DFT results

Q: What does r2SCAN give for Y4CuZn2Ga (R-3m)?
A: The bulk modulus K is 68 GPa.